Computed values

crystal & space group & theory & result \\
\hline
cubic Zr₄Rh₁₂P & Im-3m, no. 229 & r²SCAN & interband ε2 (3 eV) 28; interband ε2 (5 eV) 9.3 \\
Rb2SnI2Br4 & I4/m & HSE06 & calculated band gap 1.89 eV \\
tetragonal TlInSe₂ & I4/mcm, no. 140 & GGA-PBEsol & formation energy -0.49 eV per atom \\
BaGd2NiO5 & Immm & r2SCAN+U & formation energy -3.06 eV per atom \\